Calculated properties

compound  symmetry  method  result
ScGeNO2  Imma, #74  GGA-PBEsol  lowest optical phonon at the zone centre (negative if imaginary) -229.5 cm⁻¹
VB  Pnma  PBEsol+DMFT  largest lasting moment of a d shell in the paramagnet 0.030 μB; largest instantaneous moment of a d shell 1.764 μB; mass enhancement of the quasiparticles 1.177
Mg5Ag3In  P6_3/mcm, #193  r²SCAN  electrons per atom (filled shells, Ag 4d) 9.9; band centre from the Fermi level (filled shells, Ag 4d) -5.52 eV; electrons per atom (filled shells, In 5s) 1.4; band centre from the Fermi level (filled shells, In 5s) -5.81 eV; electrons per atom (filled shells, In 5p) 3.1; band centre from the Fermi level (filled shells, In 5p) -3.35 eV
La2IrAl8  P4/mmm, #123  r²SCAN  states at the Fermi level per eV per atom of its element (La 5d) 0.42; states at the Fermi level per eV per atom of its element (La 4f) 0.091; states at the Fermi level per eV per atom of its element (Ir 5d) 0.22; states at the Fermi level per eV per atom of its element (Al 3p) 0.20